Cu2Si [Immm, orthorhombic]
functional: r²SCAN
plasma frequency ωp: 7.33 eV
square root of the mean-square Fermi velocity: 9.75 ×10⁵ m/s
ρ0λ product: 9.25 ×10⁻¹⁶ Ω m²
smallest intraband plasma frequency: 5.67 eV
largest principal plasma frequency: 8.33 eV
ρ × λ (best axis): 7.16 ×10⁻¹⁶ Ω m²

Mg6PdSn [P4/mmm]
functional: r²SCAN
plasma frequency ωp: 5.85 eV
square root of the mean-square Fermi velocity: 9.07 ×10⁵ m/s
ρ0λ product: 14.1 ×10⁻¹⁶ Ω m²
smallest intraband plasma frequency: 5.73 eV
largest principal plasma frequency: 6.07 eV
ρ × λ (best axis): 12.9 ×10⁻¹⁶ Ω m²

Ba5ZnIn2 [Pbam, orthorhombic]
functional: r²SCAN
plasma frequency ωp: 1.57 eV
square root of the mean-square Fermi velocity: 2.63 ×10⁵ m/s
ρ0λ product: 56.5 ×10⁻¹⁶ Ω m²
smallest intraband plasma frequency: 1.51 eV
largest principal plasma frequency: 1.64 eV
ρ × λ (best axis): 51.5 ×10⁻¹⁶ Ω m²

SnVF2 [C2/m, monoclinic]
functional: r2SCAN+U+rVV10
plasma frequency ωp: 5.43 eV
square root of the mean-square Fermi velocity: 11.1 ×10⁵ m/s
ρ0λ product: 20.6 ×10⁻¹⁶ Ω m²
smallest intraband plasma frequency: 0.37 eV
largest principal plasma frequency: 7.18 eV
ρ × λ (best axis): 12.1 ×10⁻¹⁶ Ω m²